Computed values

r2SCAN meta-GGA run on NaScSe2 (P3m1) (remark: doubtful: the cell is unstable against strain in DFT) finished: elastic stiffness coefficient c11 = 83.61 GPa, elastic stiffness coefficient c12 = 26.17 GPa, elastic stiffness coefficient c13 = 23.28 GPa, elastic stiffness coefficient c33 = 87.21 GPa, elastic stiffness coefficient c44 = -10.44 GPa
r2SCAN meta-GGA run on Na3RhTi2S6 (C2/m) finished: effective density of states at the valence band edge at 300 K = 3.3e+19 cm⁻³, energy offset ΔE to the next same-spin valence band = 0.23 eV, magnitude of the VBM offset between spin channels = 1.46 eV
r2SCAN+U run on monoclinic Rb2NaNpBr6 (P21/c) finished: average Bader volume of Rb = 30.0 Å3, average Bader volume of Na = 9.8 Å3, average Bader volume of Np = 22.0 Å3, average Bader volume of Br = 44.2 Å3
r2SCAN+rVV10 run on tetragonal SrPbCl4 (I41/amd) finished: principal component of the electric field gradient at the strontium site = 0.068 ×10²¹ V/m², asymmetry parameter of the electric field gradient at Sr = 0.00, absolute value of the nuclear quadrupole coupling constant of strontium = 0.505 MHz, highest ν_NQR(Sr) = 0.084 MHz, principal component of the electric field gradient at the lead site = 0.006 ×10²¹ V/m², asymmetry parameter of the electric field gradient at Pb = 0.00